Simulation summary

Task: estimate the r2SCAN+U+rVV10 result for Cl6NiNp in P-31m, No. 162.
Answer: average Bader volume per Ni atom 10.1 Å³, average Bader volume per Np atom 18.5 Å³ and average Bader volume per Cl atom 30.5 Å³

Task: estimate the r2SCAN result for Sr2PbF8 in Cm.
Answer: average Bader volume per Sr atom 16.2 Å³, average Bader volume per Pb atom 12.3 Å³ and average Bader volume per F atom 13.2 Å³

Q: What does r2SCAN give for Al2GaHf3NiPd2 in Amm2, No. 38?
A: The average Bader volume per Hf atom is 14.1 Å³, the average Bader volume per Ni atom is 21.3 Å³, the average Bader volume per Pd atom is 24.5 Å³, the average Bader volume per Ga atom is 16.6 Å³ and the average Bader volume per Al atom is 10.1 Å³.

Task: estimate the r2SCAN result for NiRuPt6 in C2/m.
Answer: average Bader volume per Ni atom 10.1 Å³, average Bader volume per Ru atom 13.1 Å³ and average Bader volume per Pt atom 15.7 Å³

Q: What does r2SCAN give for tetragonal pentavanadium trisilicide?
A: The average Bader volume per V atom is 10.6 Å³ and the average Bader volume per Si atom is 16.6 Å³.

Task: estimate the r2SCAN result for Ca4PdGa3 in Pmm2.
Answer: average Bader volume per Ca atom 16.0 Å³, average Bader volume per Pd atom 35.7 Å³ and average Bader volume per Ga atom 35.0 Å³

Q: What does r2SCAN give for Al16Os7Sc6 in Fm-3m, No. 225?
A: The average Bader volume per Sc atom is 12.5 Å³, the average Bader volume per Os atom is 39.2 Å³ and the average Bader volume per Al atom is 7.5 Å³.